Computed values

Within r2SCAN+rVV10, Th(100) [Fm-3m] with a Li(100) [Im-3m] overlayer is found to have a work of separation of 1.51 J/m², a shortest distance across of 3.33 Å and a contact potential of -0.582 eV.

Within r2SCAN+rVV10, TmOI(001) [P4/nmm] with a BaMg2As2(0001) [P-3m1] overlayer is found to have a work of separation of 0.279 J/m², a shortest distance across of 3.23 Å and an interface dipole of 0.572 eV.

As2Te3(100) [C2/m] with a Co2FeAl(111) [Fm-3m] overlayer was studied in r2SCAN+rVV10 (remark: this method failed a lab check: work of separation), where its work of separation equals 3.37 J/m².

Within r2SCAN+rVV10, Ba2HfS4(110) [I4/mmm] with an Y5Si3(10-10) [P63/mcm] overlayer (remark: this method failed a lab check: work of separation) is found to have a work of separation of 1.46 J/m².